| compound | theory | result |
|---|---|---|
| P4mm BaTiO3(100) on F-43m NbFeSb(110) | r2SCAN+rVV10 with HSE06 band edges | valence band offset Ev(BaTiO3) − Ev(NbFeSb) -2.66 eV; conduction band offset Ec(BaTiO3) − Ec(NbFeSb) -0.63 eV |
| P42/nmc ZrO2(100) on Fm-3m GeTe(110), fit 2 | r2SCAN+rVV10 with HSE06 band edges | valence band offset Ev(ZrO2) − Ev(GeTe) -3.99 eV; conduction band offset Ec(ZrO2) − Ec(GeTe) 1.42 eV |
| strontium oxide (100) on hexagonal gallium nitride (10-10) | r2SCAN+rVV10 with HSE06 band edges | valence band offset Ev(SrO) − Ev(GaN) -1.24 eV; conduction band offset Ec(SrO) − Ec(GaN) 0.339 eV |
| Zn3Mo2O9(001) on calcium pyrotantalate (100) | r2SCAN+rVV10 with HSE06 band edges | valence band offset Ev(Zn3Mo2O9) − Ev(Ca2Ta2O7) -0.649 eV; conduction band offset Ec(Zn3Mo2O9) − Ec(Ca2Ta2O7) 0.0439 eV |